Simulation summary

r2SCAN gives Co6FeMn5 (space group Cmmm) a net magnetic moment of 25.30 μB/formula unit.
r²SCAN+U predicts that Al2GaFeMg2O8 (space group P2221) has a total magnetic moment per formula unit of 0.00 μB.
r2SCAN predicts that Ta4NbC5 (space group I4/m) has a net moment per formula unit of 0.00 μB.
PBE predicts that LaLiTe2 (space group Pnma) has a total magnetic moment per formula unit of 0.00 μB.
PBEsol+SOC predicts that Mg3Au4Co (space group I4/mmm) (remark: another spin order may be lower) has a total spin moment of 1.60 μB/formula unit.
r2SCAN gives AuRa2P (space group R-3m) a net moment of 0.00 μB/formula unit.
HSE06 gives ZrMnO3 (space group R3c) a total magnetic moment per formula unit of 0.00 μ_B.
r²SCAN+rVV10 gives YSnON (space group R3m) a net moment of 0.00 μB/formula unit.
r²SCAN+rVV10 gives AlGaS3 (space group P3c1) a total magnetic moment of 0.00 μB per formula unit.
r2SCAN predicts that Fe2TiAl (space group Fm-3m) has a magnetic moment per formula unit of 1.15 μB.
r²SCAN+U gives BaFe(PO4)2 (space group C2/m) (remark: the magnetic order is undecided) a total spin moment of 4.00 μB/formula unit.
r2SCAN predicts that CaB2C6 (space group Fmm2) has a total spin moment per formula unit of 0.00 μB.
r2SCAN predicts that AlTlCs2F6 (space group Fm-3m) has a total spin moment of 0.00 μB/formula unit.
r²SCAN+rVV10 predicts that Ga3Sc6O2 (space group I4/mmm) has a net magnetic moment of 0.00 μB per formula unit.
HSE06 gives CdK4P2 (space group R-3m) a total magnetic moment per formula unit of 0.00 μ_B.
optB86b-vdW gives β′-AlTiNi2 a magnetic moment of 0.00 μB/formula unit.